DFT results

| Crystal | Symmetry | System | Method | Lowest ω_opt(Γ) (< 0 if imaginary) [cm-1] |
|---|---|---|---|---|
| Ga₂Te₅ | I4/m | +2.4% strain along [001], no Poisson relaxation | PBEsol | 58.12 |
| Al₂In₄NAs₅ | Pm | - | r²SCAN | 42.93 |
| PtCa₄ | Pm3̄m | - | HISS | 54.63 |
| CuZrGe | P6̄2m | - | MACE-MPA-0 (machine-learned potential) | 92.38 |